Simulation summary

trigonal InMgBiCl₆ (space group P-31c) by r2SCAN+rVV10 -> shear modulus 6.0 GPa, Young's modulus 16.3 GPa, Poisson ratio 0.36, density 3.49 g/cm³, hydrostatic bulk modulus 16.6 GPa, universal anisotropy index 3.0
CaAl2Si3O10 (space group Cc) by DFT (r2SCAN) -> shear modulus 27.2 GPa, Young's modulus 67.4 GPa, Poisson ratio 0.24, density 2.46 g/cm³, hydrostatic bulk modulus 37.9 GPa, universal anisotropy index 1.6
ScSi2 (space group C2/m) by DFT (r2SCAN) -> shear modulus 58.2 GPa, Young's modulus 145 GPa, Poisson ratio 0.25, density 3.21 g/cm³, hydrostatic bulk modulus 92.4 GPa, universal anisotropy index 0.70
cubic ordered InAs₀.₇₅P₀.₂₅ (space group P-43m) by DFT (r2SCAN) -> shear modulus 30 GPa, Young's modulus 77 GPa
Cd3ZnCr8S16 (space group P63mc) by DFT (r2SCAN) -> shear modulus 37 GPa, Young's modulus 97 GPa
tetragonal Ta₃BC₂ (space group I4/mmm) by DFT (r2SCAN) -> shear modulus 220 GPa, Young's modulus 534 GPa, Poisson ratio 0.22, density 14 g/cm³, hydrostatic bulk modulus 314 GPa, universal anisotropy index 0.17
orthorhombic Ru₂BiLaO₇ (space group Imma) by DFT (r2SCAN) -> shear modulus 82.2 GPa, Young's modulus 216 GPa, Poisson ratio 0.31, density 7.80 g/cm³, hydrostatic bulk modulus 190 GPa, universal anisotropy index 0.05
monoclinic C₁₂H₈Cl₂MnN₄ (space group P2₁/c) by r2SCAN+rVV10 -> shear modulus 5.1 GPa, Young's modulus 14.0 GPa, Poisson ratio 0.36, density 1.79 g/cm³, hydrostatic bulk modulus 16.4 GPa, universal anisotropy index 3.3